First-principles data

Q: What does r2SCAN give for CaSnC4N4S4 [C2]?
A: The unit-cell volume is 508.0 Å³ and the number of atoms in the cell is 28.

Q: What does SevenNet-0 (machine-learned potential) give for CdK₂Cs₂P₂ [R3̄m, No. 166]?
A: The unit cell volume (hexagonal axes, Z = 3) is 891.9 Å³.

Task: estimate the PBE result for SnHfLaNaO₆ [F4̄3m, No. 216].
Answer: volume of the unit cell (Z = 4) 546.3 Å³

Task: estimate the PBEsol result for VN (vanadium nitride) [P6̄2m, No. 189].
Answer: cell volume (6 atoms) 54.18 Å³ and volume per atom 9.030 Å³

Task: estimate the optPBE-vdW result for Ti3Ir2NiAl3 [P-62m].
Answer: unit cell volume (Z = 1) 135.3 Å³

Task: estimate the r2SCAN result for Os₃LuB₂ [P6/mmm, No. 191].
Answer: unit-cell volume 78.72 Å³ and number of formula units Z 1

Task: estimate the MACE-MPA-0 (machine-learned potential) result for Heusler MnCo2Sb [Fm-3m].
Answer: unit cell volume (16 atoms) 215.3 Å³

Task: estimate the WC result for PdNa₂C₂ [P3̄m1, No. 164].
Answer: unit cell volume 90.62 Å³ and number of atoms in the cell 5

Q: What does r2SCAN give for AlSc₃N₄ [Pmmn, No. 59]?
A: The conventional cell volume is 171.7 Å³ and the number of formula units Z is 2.

Q: What does HSE06 give for ordered Sc₀.₃In₀.₁Ga₀.₂Al₀.₄N [C2, No. 5]?
A: The conventional cell volume (40 atoms) is 486.7 Å³ and the volume per atom is 12.17 Å³.

Q: What does SevenNet-0 (machine-learned potential) give for Sn₄RhRu [I422, No. 97]?
A: The volume of the unit cell (12 atoms) is 243.4 Å³.

Q: What does r2SCAN+rVV10 give for TiSrBaGeO₆ [Pmmm, No. 47]?
A: The cell volume V is 118.0 Å³ and the number of atoms in the cell is 10.